First-principles data

CrB-type tantalum monoboride by HSE06 + spin-orbit coupling → undoped conductivity over relaxation time (300 K) 410 ×10¹⁸ per Ω m s, undoped conductivity over relaxation time (600 K) 410 ×10¹⁸ per Ω m s, undoped conductivity over relaxation time (900 K) 410 ×10¹⁸ per Ω m s
Li2Sb [P-62c] by HSE06 + spin-orbit coupling → undoped conductivity over relaxation time (a, 300 K) 6.8 ×10¹⁸ per Ω m s, undoped conductivity over relaxation time (a, 600 K) 6.6 ×10¹⁸ per Ω m s, undoped conductivity over relaxation time (a, 900 K) 6.5 ×10¹⁸ per Ω m s, undoped conductivity over relaxation time (c, 300 K) 790 ×10¹⁸ per Ω m s, undoped conductivity over relaxation time (c, 600 K) 730 ×10¹⁸ per Ω m s, undoped conductivity over relaxation time (c, 900 K) 710 ×10¹⁸ per Ω m s
Zn₂Ge₂As₃P [No. 5] by r²SCAN + spin-orbit coupling (remark: The undoped crystal's own electrons and holes change the coefficient by 10 μV/K or more up to 10¹⁸ per cm³ at 900 K, and the second set's often at heavier doping and lower temperature too. Those values hang on the gap, and on giving electrons and holes the same relaxation time. r2SCAN usually makes a gap too narrow. HSE06 gives these bands a gap of 1.30 eV) → undoped conductivity over relaxation time (600 K) 0.00076 ×10¹⁸ per Ω m s, undoped conductivity over relaxation time (900 K) 0.030 ×10¹⁸ per Ω m s
InAsTe₃ [No. 11] by HSE06 + spin-orbit coupling → undoped conductivity over relaxation time (best conducting, 300 K) 0.59 ×10¹⁸ per Ω m s, undoped conductivity over relaxation time (best conducting, 600 K) 3.9 ×10¹⁸ per Ω m s, undoped conductivity over relaxation time (best conducting, 900 K) 9.8 ×10¹⁸ per Ω m s, undoped conductivity over relaxation time (second, 300 K) 0.45 ×10¹⁸ per Ω m s, undoped conductivity over relaxation time (second, 600 K) 2.6 ×10¹⁸ per Ω m s, undoped conductivity over relaxation time (second, 900 K) 6.3 ×10¹⁸ per Ω m s
TaPtS₅ [No. 63] by HSE06 + spin-orbit coupling → undoped conductivity over relaxation time (c, 300 K) 87 ×10¹⁸ per Ω m s, undoped conductivity over relaxation time (c, 600 K) 94 ×10¹⁸ per Ω m s, undoped conductivity over relaxation time (c, 900 K) 98 ×10¹⁸ per Ω m s
Bi2SeS2 [Immm] by HSE06 + spin-orbit coupling → undoped conductivity over relaxation time (a, 300 K) 0.00035 ×10¹⁸ per Ω m s, undoped conductivity over relaxation time (a, 600 K) 0.072 ×10¹⁸ per Ω m s, undoped conductivity over relaxation time (a, 900 K) 0.66 ×10¹⁸ per Ω m s, undoped conductivity over relaxation time (b, 300 K) 0.0017 ×10¹⁸ per Ω m s, undoped conductivity over relaxation time (b, 600 K) 0.23 ×10¹⁸ per Ω m s, undoped conductivity over relaxation time (b, 900 K) 1.6 ×10¹⁸ per Ω m s
Si2BAs [I-42d] by HSE06 + spin-orbit coupling → undoped conductivity over relaxation time (300 K) 2e-05 ×10¹⁸ per Ω m s, undoped conductivity over relaxation time (600 K) 0.021 ×10¹⁸ per Ω m s, undoped conductivity over relaxation time (900 K) 0.29 ×10¹⁸ per Ω m s
Cu₂InGaTe₄ [No. 121] by HSE06 + spin-orbit coupling → undoped conductivity over relaxation time (300 K) 8.6e-06 ×10¹⁸ per Ω m s, undoped conductivity over relaxation time (600 K) 0.011 ×10¹⁸ per Ω m s, undoped conductivity over relaxation time (900 K) 0.15 ×10¹⁸ per Ω m s
yttrium titanium oxysulfide (Y₂Ti₂O₅S₂) [No. 139] by HSE06 + spin-orbit coupling → undoped conductivity over relaxation time (900 K) 6.3e-05 ×10¹⁸ per Ω m s
Ag₃InGa₂Se₆ [No. 82] by HSE06 + spin-orbit coupling → undoped conductivity over relaxation time (900 K) 0.0027 ×10¹⁸ per Ω m s
Hf2Se3S3 [Pm] by r²SCAN + spin-orbit coupling (remark: The undoped crystal's own electrons and holes change the coefficient by 10 μV/K or more up to 10¹⁸ per cm³ at 600 K and up to 10¹⁹ at 900 K, and the second set's often at heavier doping and lower temperature too. Those values hang on the gap, and on giving electrons and holes the same relaxation time. r2SCAN usually makes a gap too narrow. HSE06 gives these bands a gap of 1.21 eV) → undoped conductivity over relaxation time (600 K) 0.0079 ×10¹⁸ per Ω m s, undoped conductivity over relaxation time (900 K) 0.16 ×10¹⁸ per Ω m s